Computed values

| compound | symmetry | case | method | result | expt. |
|---|---|---|---|---|---|
| BaLaCuS3 | Pnma | - | r2SCAN+rVV10 | energy above hull 75 meV/atom; cohesive energy 5.25 eV/atom; density 4.65 g/cm³ | - |
| Sn₃Zr₄Sc₂N₃ | #15 | - | r²SCAN | states at the Fermi level 0.41 per eV per atom | - |
| CuY | #221 | - | r2SCAN+rVV10 | calculated band gap 0.00 eV | band gap = 0 eV (B2 (CsCl type), a metal, no gap) |
| RbTiSeS2 | P-1 | - | r2SCAN+rVV10 | formation energy -1.40 eV/atom | - |
| BaNa₂SiSe₄ | #121 | - | rVV10 | formation energy -1.17 eV/atom | - |
| ZnIr₂Hf₃ | #65 | - | r²SCAN | absorption of a small sphere in water (400 to 700 nm) 16 μm²/μm³; absorption of a small sphere in water (700 to 1350 nm) 4.7 μm²/μm³ | - |
| ZnMgSe₂ | #31 | temp. 300 K | r2SCAN+rVV10 | lattice thermal conductivity (a) 14 W/(m K); lattice thermal conductivity (b) 12 W/(m K); lattice thermal conductivity (c) 12 W/(m K) | - |
| Ga₂MnY | #63 | - | r²SCAN | volume 18.8 Å³/atom | - |